At the r2SCAN+rVV10 level, a TiSi(210)/Ba2HfS4(001) stack (remark: this method failed a lab check: work of separation) shows a work of separation (WoS) of 1.10 J/m2.
According to r2SCAN, CoNi3Si8 (No. 221) has a theoretical density of 4.98 g/cm^3, an E_hull (compound itself excluded from the hull) of -18 meV/atom, a cohesive energy per atom of 5.07 eV atom⁻¹ and a DOS at E_F of 0.14 per eV per atom.
At the PET-OMAD-S (machine-learned potential) level, MoV5 (No. 164) (remark: without LO-TO splitting) shows a top zone-centre optical mode of 290 cm-1.
According to r2SCAN, Mg3Zr4 (P63/m) has an unscreened Drude plasma energy of 2.11 eV, a lowest principal unscreened plasma frequency of 1.79 eV, a ħω of the lowest plasmon of 13.81 eV, a Q_LSP (−ε′/ε″) at 633 nm of 0.01, a solar absorptance α_s (opaque) of 39 % and a visible light transmittance of a 10 nm film of 19 %.
According to r2SCAN+rVV10, sulvanite-type Cu3TaTe4 (temp. 300 K) has a cutoff frequency for 50% of the phonon heat transport of 34 cm-1 and a cutoff frequency for 90% of the phonon heat transport of 60 cm-1.
At the HSE06 level, Bi_Cu in BiCuO8W2 (No. 2) (remark: further charges may be stable) shows a (2+/+) double donor level above the valence band of 1.46 eV and a (2+/+) double donor level below the conduction band of 0.89 eV.
According to r2SCAN, AsSTh (No. 129) has a ΔH_f of -1.8 eV atom⁻¹.
At the r2SCAN level, PPt5Sn (No. 123) shows an unscreened Drude plasma energy of 4.16 eV, a lowest principal unscreened plasma frequency of 3.88 eV, a solar absorptance α_s (opaque) of 44 %, a visible light transmittance of a 10 nm film of 18 % and a ⟨ε_2^inter⟩ (800–2500 nm) of 29.
At the r2SCAN level, MoNiSi (No. 62) shows a calculated energy gap of 0.0 eV.
At the r2SCAN level, AgLa5S8 (No. 82) shows an effective mass of electrons of 0.94 m_0.
At the HSE06 + spin-orbit coupling level, mobile electrons in GaO5SbSr (No. 15) shows a 900 K Seebeck coefficient when doped to 1e+18 carriers per cubic centimeter of -501 μV/K, a 900 K Seebeck coefficient when doped to 1e+19 carriers per cubic centimeter of -305 μV/K and a 900 K Seebeck coefficient when doped to 1e+20 carriers per cubic centimeter of -130 μV/K.
At the r2SCAN with HSE06 band edges level, Al_Si in K2NiF4-type Ca2O4Si (No. 139) (remark: further charges may be stable) shows a PL FWHM (300 K, electron capture, initial charge 0) of 0.67 eV.
According to r2SCAN, Mg2In3Sn4 (C2/m) has a number of 5p electrons per tin atom in filled states of 2.9 and a normalized first moment of the occupied Sn 5p projected density of states about E_F of -2.66 eV.
At the r2SCAN level, Ga3N3OZn (No. 1) shows an elastic modulus c44 of 75.7 GPa, an elastic modulus c55 of 75.6 GPa, an elastic modulus c66 of 88.8 GPa, an elastic modulus c14 of -0.2 GPa, an elastic modulus c15 of 0.1 GPa and an elastic modulus c16 of 0.1 GPa.
According to HISS, AcCuO6Te (No. 149) has a calculated energy gap of 3.3 eV.
According to r2SCAN, YCmZr2O7 (No. 74) has an effective mass of electrons of 0.72 m_0.
At the r2SCAN+rVV10 shifted to the HSE06 gap level, Ag2S2SeTe (No. 9) shows a long-wavelength refractive index of 3.08, a high-frequency dielectric constant of 9.47, a refractive index at 589 nm of 4.15, a long-wavelength Δn of 0.247, a birefringence at 589 nm of 0.639 and a direct optical absorption onset E_onset at 1 μm⁻¹ of 1.94 eV.
At the HSE06 level, Ba4Hf2Mn2O11 (No. 131) shows a mean AM spin splitting at the HSE06 level of 0.221 eV.
At the r2SCAN+rVV10 level, Br8InPuSn2 (No. 10) shows a magnetic polarization J of 0.14 T.
At the r2SCAN level, La2LiO6V (No. 2) (temp. 600 K) shows a lattice thermal conductivity along the a axis of 2.8 W/m·K, a b-axis lattice thermal conductivity of 2.7 W/m·K and a lattice thermal conductivity along the c axis of 1.5 W/m·K.
According to r2SCAN+rVV10 with HSE06 band edges, Pd2Si(11-21)/SrO(100) (remark: this method failed a lab check: a barrier's change between two metals on one substrate) has an n-type Schottky barrier height of 2.37 eV and a p-type Schottky barrier height of 2.40 eV.
According to r2SCAN+rVV10, Br6NaRb2Sc (No. 87) has a ΔH_f of -2.0 eV atom⁻¹.
At the r2SCAN+rVV10 level, F2MnN2 (No. 12) shows a high-frequency edge of the phonon DOS of 2409 cm-1.
According to PBEsol, MnO8Rh2W (No. 65) (biaxially strained by -1.2% in the (100) plane) has a total magnetic moment per atom of 0.2 μ_B/atom.
At the r2SCAN level, Sc5Ti5Sn6 (Amm2) shows a (ρλ)_max (worst transport axis) of 52.8 ×10⁻¹⁶ Ω m² and a transport spin polarisation of -7 %.
According to r2SCAN, Ca2P6Rh6Sr (No. 71) has a volume-normalised absorption cross-section of a small spherical particle in water over 400–700 nm of 20 μm²/μm³ and a volume-normalised absorption cross-section of a small spherical particle in water over 700–1350 nm of 7.2 μm²/μm³.
At the r2SCAN+U level, Pb2MnWO6 (Pnma) shows a hull distance of 0.0 meV/atom and a theoretical density of 9.02 g/cm^3.
According to PBEsol, CdO6Sn4Zn (No. 6) has an effective mass of electrons of 0.78 m_0.
According to HSE12s+SOC, CaInLiLu (No. 216) has a lowest Γ-point phonon frequency excluding acoustic modes (imaginary reported as negative) of 99.71 cm-1.
According to r2SCAN, Zr3GeO8 (I-42m) has an average static dielectric constant of 22.8, a mean energy ⟨ħω⟩ of the polar phonon modes of 73 meV and a ⟨ħω_ph⟩ of 49 meV.
According to r2SCAN+rVV10, AsCdRb (No. 194) has a volume of 31 Å³/atom.
At the r2SCAN with HSE06 band edges level, N_O in BaGeO6Te (No. 149) shows a free-to-bound emission linewidth at 300 K (hole capture in charge state -1) of 0.68 eV.